| Formula | Space group | Theory | Result |
|---|---|---|---|
| β-SnF2 | P212121 | PBEsol | volume of the conventional unit cell 209.6 Å³; number of formula units Z 4 |
| Fe3Zn3As4 | Pmc2_1 | r2SCAN+rVV10 | cell volume (20 atoms) 335.2 Å³ |
| Sc2Pd3In2 | R-3m | r2SCAN | unit-cell volume (hexagonal axes, 21 atoms) 402.7 Å³ |
| WTiO4 | Cmmm | vdW-DF-C09 | cell volume V 129.4 Å³; number of formula units Z 2 |
| Ti3Ta3Al2C4 | P-3m1 | PBEsol | cell volume (12 atoms) 153.1 Å³ |
| Ge2SbTe2 | I4/mmm | r2SCAN | cell volume V 545.4 Å³; number of formula units Z 4 |
| CaHf(CN2)3 | R3c | HSE06 | unit cell volume (hexagonal axes) 1012 Å³; number of formula units Z 6; volume per atom 15.33 Å³ |
| CsNaTlSb | R3m | r2SCAN+rVV10 | cell volume (hexagonal axes) 472.0 Å³; number of formula units Z 3; volume per atom 39.33 Å³ |
| PbCd2SeTe2 | Cm | PBEsol | unit cell volume 423.4 Å³; number of atoms in the cell 12 |
| Pt3Sn2Ge2 | C2/m | r2SCAN | cell volume V (Z = 2) 277.1 Å³ |
| Sn5Te6 | C2/m | HSE06 | unit-cell volume 717.4 Å³; number of atoms in the cell 22 |
| GeSc2S4 | C2/m | PET-MAD-S 1.6 (machine-learned potential) | unit cell volume (Z = 2) 301.7 Å³ |